First-principles data

In experiments on GeTe2 (phase not stated), the optical gap is 0.7 eV (film, crystallised by annealing at 200 C, 100 nm thick, Tauc plot). HSE06 predicts that GeTe₂ (space group I-42d) has a theoretical energy gap of 0.79 eV.

HSE06+D3(BJ) gives Al₃Ga₃Sb₂As₄ (space group P3m1) (remark: doubtful: it includes the strain energy of another functional's geometry) a ΔE_mix vs. P3m1 Ga₃SbAs₂ and P3m1 Al₃SbAs₂ of 2.770 meV/atom.

PBE+D3(BJ) predicts that a 2D slab of 2H-TaS₂ (number of layers: 1) has a cleavage energy Ecl of 0.56 J/m².

r²SCAN, static, by perturbation theory predicts that SrAl₂O₄ (space group P6₃) has a maximum static nonlinear optical coefficient d over all directions for parallel polarisations of 0.13 pm/V and a static Kurtz–Perry coefficient dKP of 0.05 pm/V.

r²SCAN gives Ba₂FeSbO₆ (space group P-3m1) a crystal density of 6.60 g/cm^3, an energy relative to competing phases of -46 meV/atom and an E_coh per atom of 5.19 eV per atom.

r²SCAN+U predicts that MgFeF₆ (space group C2) has a theoretical energy gap of 0.57 eV.

HSE06 predicts that Cu₂ZrBr₃Cl₃ (space group R3) has a theoretical minimum direct energy gap of 2.94 eV.

HSE06 predicts that Cs₂AgPdCl₅ (space group P4/mmm) has a theoretical energy gap of 1.50 eV.